With r²SCAN+SOC, we obtain for Hg2CdTe3 in Cc (remark: The undoped crystal's own electrons and holes change the coefficient by 10 μV/K or more up to 10¹⁹ per cm³ at 300 K, up to 10¹⁹ at 600 K and up to 10²⁰ at 900 K, and the second set's often at heavier doping and lower temperature too. Those values, of which some even have their sign reversed, hang on the gap, and on giving electrons and holes the same relaxation time. r2SCAN can close a real gap. HSE06 gives these bands a gap of 0.18 eV) a σ/τ in the direction of maximum conductivity at zero doping and T = 300 K of 0.47 ×10¹⁸ per Ω m s, a σ/τ in the direction of maximum conductivity at zero doping and T = 600 K of 1.2 ×10¹⁸ per Ω m s, a σ/τ in the direction of maximum conductivity at zero doping and T = 900 K of 2.3 ×10¹⁸ per Ω m s, a second-highest principal conductivity over scattering time at 300 K without doping of 0.47 ×10¹⁸ per Ω m s, a second-highest principal conductivity over scattering time at 600 K without doping of 1.2 ×10¹⁸ per Ω m s and a second-highest principal conductivity over scattering time at 900 K without doping of 2.2 ×10¹⁸ per Ω m s.
Calculations on K<sub>2</sub>Co(OH)<sub>6</sub> in R-3 with r²SCAN+SOC yield an orbital moment μ<sub>L</sub> of Co for spins parallel to the c axis of 0.015 μB and a cobalt orbital moment m<sub>orb</sub> for S ∥ a of 0.045 μB.
With DFT-HSE06, we obtain for interstitial Cu in amorphous SiO2 (mean over sites) (remark: this method failed its lab check; a learned potential made the glass; HSE06 spreads holes too much in silica) a transition level ε(-/+) measured from the VBM of 5.60 eV and a transition level ε(-/+) measured down from the CBM of 1.89 eV.
Calculations on holes in ZnAl2SeS3 in P1 with HSE06+SOC yield a maximum PF/τ at 300 K of 20 ×10¹⁰ W/(m K² s), a maximum PF/τ at 600 K of 37 ×10¹⁰ W/(m K² s) and a maximum PF/τ at 900 K of 44 ×10¹⁰ W/(m K² s).